DFT results

Compound & Theory & Remark & Result \\
\hline
amorphous Hf0.82La0.18OxNy (N/(N+O) = 0.32) & r2SCAN with HSE06's shift & a learned potential made the glass & theoretical Tauc gap 3.418 eV; n(633 nm) 2.337 \\
amorphous Ge14S25Sb52Te9 & r2SCAN with HSE06's shift & a learned potential made the glass; this method failed a lab check: Tauc gap, between like materials & theoretical Tauc gap 0.412 eV \\